r²SCAN gives a (30-1)-oriented monoclinic ordered AgBSe0.5S1.5 surface (C2, #5) (outermost layer S, subsurface Ag2B2SeS) a surface energy per unit area of 0.30 J/m².

r2SCAN+U gives the (010) surface of V3O5F3 (Cc) (ending in F over F and 2 O) a surface energy per unit area of 0.27 J/m².

r2SCAN+rVV10 predicts that a (112)-oriented orthorhombic K2Te3 surface (Cmc2_1, #36) has a surface energy per unit area of 0.31 J/m².

r²SCAN gives the (11-2) surface of La2MgZrO6 (P21/c) a surface energy per unit area of 1.26 J/m².

r²SCAN predicts that a (10-1)-oriented triclinic AsBiNiO5 surface (P-1, #2) has a surface energy per unit area of 0.69 J/m².

r2SCAN+rVV10 predicts that the (111) surface of rock-salt MnTe (Fm-3m) (ending in half a plane of Mn over Te) has a surface energy per unit area of 0.50 J/m².

r²SCAN gives a (10-11)-oriented hexagonal Ba3CrN3 surface (P6_3/m, #176) (outermost layer Ba, subsurface Ba and N) a surface energy per unit area of 0.60 J/m².

r²SCAN gives a (10-10)-oriented rhombohedral Ni2ScZr2 surface (R-3, #148) (nonmagnetic calculation) a surface energy per unit area of 1.64 J/m².

r²SCAN gives the (010) surface of HfMoSb4 (Cm) a surface energy per unit area of 1.23 J/m².

r²SCAN predicts that the (10-1) surface of Sr2Tc3O8 (Cmmm) (remark: may be polar) has a surface energy per unit area of 1.36 J/m².

r2SCAN+rVV10 gives a (01-12)-oriented rhombohedral CdCl6K4 surface (R-3c, #167) (outermost layer half a layer of K, subsurface Cl) a surface energy per unit area of 0.35 J/m².

r²SCAN predicts that a (110)-oriented orthorhombic Ag2HgSe4Si surface (Pmn2_1, #31) has a surface energy per unit area of 0.17 J/m².

r²SCAN gives a (010)-oriented monoclinic AuCsSeTe2 surface (C2/c, #15) (t_film = 13.2 Å) a surface energy per unit area of 0.12 J/m².

GGA-PBEsol gives the (001) surface of Ba5As2 (C2/c) (4.3 Å film) a surface energy per unit area of 0.41 J/m².

r²SCAN predicts that a (110)-oriented monoclinic OsTi5 surface (C2/m, #12) has a surface energy per unit area of 2.25 J/m².

r²SCAN gives a (001)-oriented alpha-CNb2 surface (Pnma, #62) (outermost layer half a layer of Nb, subsurface C, C and 4 Nb) a surface energy per unit area of 3.21 J/m².

r²SCAN gives a (310)-oriented tetragonal B2Ta2V surface (P4/mbm, #127) a surface energy per unit area of 3.80 J/m².

LDA gives a (10-10)-oriented rhombohedral Br6Cs2HgSn surface (R-3, #148) (t_film = 9.2 Å) (remark: doubtful: it includes the strain energy of another functional's geometry) a surface energy per unit area of 0.18 J/m².

r²SCAN gives a (120)-oriented orthorhombic Ga2Ge3Ir4Zn surface (P2_12_12, #18) a surface energy per unit area of 1.72 J/m².

r2SCAN+rVV10 predicts that a (01-12)-oriented rhombohedral GaNaP2Sn surface (R3m, #160) (remark: may be polar) has a surface energy per unit area of 0.69 J/m².

r²SCAN predicts that a (310)-oriented tetragonal ordered Sn0.1Si0.9 surface (I-4, #82) has a surface energy per unit area of 1.47 J/m².

r²SCAN gives the (012) surface of SrSmCuS3 (Pnma) a surface energy per unit area of 0.69 J/m².

r²SCAN predicts that the (02-27) surface of Rb2Ba2Ca3H12 (R-3) has a surface energy per unit area of 0.41 J/m².

r²SCAN predicts that a (100)-oriented cubic MgS4Tb2 surface (Fd-3m, #227) has a surface energy per unit area of 0.62 J/m².